Simulation summary

HSE06 gives Be3Te2Se (space group Cmc21) a conventional cell volume (Z = 4) of 491.0 Å³.
r²SCAN predicts that Nb6RhPd (space group Pm-3) has a unit-cell volume of 137.4 Å³, a number of atoms in the cell of 8 and a volume per atom of 17.17 Å³.
MEAM (force field) predicts that Cr4Fe (space group I4/m) has a conventional cell volume (10 atoms) of 119.0 Å³ and a volume per atom of 11.90 Å³.
AM05 gives Mg3BN3 (space group P63/mmc) a conventional cell volume (Z = 2) of 174.2 Å³.
GGA-PBEsol predicts that Pt5Cu (space group P4/mmm) has a volume of the unit cell (Z = 1) of 86.65 Å³.
r2SCAN+rVV10 gives Rb2Y2HfS6 (space group C2/m) a unit-cell volume (Z = 2) of 611.6 Å³ and a volume per atom of 27.80 Å³.
r²SCAN gives YCo2B2 (space group I4/mmm) a volume of the unit cell (10 atoms) of 117.5 Å³ and a volume per atom of 11.75 Å³.
r²SCAN predicts that MgSiSb2 (space group Pna21) has a cell volume (16 atoms) of 484.9 Å³ and a volume per atom of 30.31 Å³.